{"compound": "In2TeSe4", "space_group": "I4/m", "system": "point defect Se(i)", "method": "HSE", "remark": "further charges may be stable", "(2+/0) CTL above the VBM [eV]": 0.57, "(2+/0) CTL below the CBM [eV]": 1.48, "(0/2-) CTL above the VBM [eV]": 1.83, "(0/2-) CTL below the CBM [eV]": 0.22}
{"compound": "alpha-technetium trichloride", "method": "r2SCAN+rVV10", "vibrational Helmholtz energy A_vib at 50 K [meV atom⁻¹]": 38, "vibrational Helmholtz energy A_vib at 100 K [meV atom⁻¹]": 35, "vibrational Helmholtz energy A_vib at 200 K [meV atom⁻¹]": 19, "vibrational Helmholtz energy A_vib at 298 K [meV atom⁻¹]": -8, "vibrational Helmholtz energy A_vib at 600 K [meV atom⁻¹]": -131, "vibrational Helmholtz energy A_vib at 1000 K [meV atom⁻¹]": -352}
{"compound": "hafnium disulfide", "space_group": "R-3m", "system": "point defect S(i), growth conditions most conducive to defect formation", "method": "r2SCAN+rVV10 with HSE06 band edges", "defect formation energy of the +2 charge state for E_F at the valence band edge [eV]": 0.36, "defect formation energy of the +1 charge state for E_F at the valence band edge [eV]": 1.17, "defect formation energy of the 0 charge state for E_F at the valence band edge [eV]": 1.42, "defect formation energy of the -1 charge state for E_F at the valence band edge [eV]": 3.90, "defect formation energy of the -2 charge state for E_F at the valence band edge [eV]": 4.99}
{"compound": "RbLi2PuI6", "space_group": "R3", "method": "r2SCAN+rVV10", "magnetic moment [μB/atom]": 0.50}
{"compound": "MgZnC", "space_group": "R-3m", "system": "superlattice with a 2 + 2 repeat", "method": "SevenNet-l3i5 (machine-learned potential)", "average volume per atom [A^3/atom]": 12.1}
{"compound": "Ca2GeSiN4", "space_group": "I-4", "system": "point defect La(Ca), Wyckoff position 2a (0, 0, 0)", "method": "r2SCAN with HSE06 band edges", "remark": "further charges may be stable", "(+/-) CTL above the VBM [eV]": 3.88, "(+/-) CTL below the CBM [eV]": 1.12, "(-/3-) CTL above the VBM [eV]": 4.26, "(-/3-) CTL below the CBM [eV]": 0.75}
{"compound": "Hf2Ni2GaBi", "space_group": "I-42d", "method": "HSE06 + SOC", "relaxation-time-normalized electrical conductivity of the undoped crystal at 300 K [×10¹⁸ per Ω m s]": 0.00067, "relaxation-time-normalized electrical conductivity of the undoped crystal at 600 K [×10¹⁸ per Ω m s]": 0.13, "relaxation-time-normalized electrical conductivity of the undoped crystal at 900 K [×10¹⁸ per Ω m s]": 1.0}
{"compound": "Ba2V2O5", "space_group": "P4/mmm", "method": "r2SCAN+U", "remark": "has imaginary modes", "minimum phonon frequency (negative if imaginary) [1/cm]": -430}